Calculated properties

Crystal	Symmetry	Method	Magnetic moment [μB/formula unit]
NaBaInP2	P21/c	DFT (PBE)	0.00
Ir15Ga16 intermetallic	#65	r2SCAN meta-GGA	0.00
spinel monocalcium ferrite	-	r²SCAN+U	0.00
AgC3ON3	Pbca	r2SCAN meta-GGA	0.00